DFT results

r²SCAN, against HSE06's band edges run on cubic perovskite SrSiO₃, Y-for-Si substitution (Y_{Si}) finished: acceptor ionisation energy (EA − EV) = 0.72 eV, ionization energy of the deepest defect level, measured from the nearer band edge = 0.72 eV
a hydrogen-like model (on r²SCAN+rVV10's band mass) run on In2AsP (P-4m2), interstitial F (remark: a hydrogen-like estimate) finished: acceptor ionisation energy (EA − EV) = 0.02 eV, ionization energy of the deepest defect level, measured from the nearer band edge = 0.02 eV